Simulation summary

monoclinic CoAu2O5 in C2 by r2SCAN -> bulk modulus B 108 GPa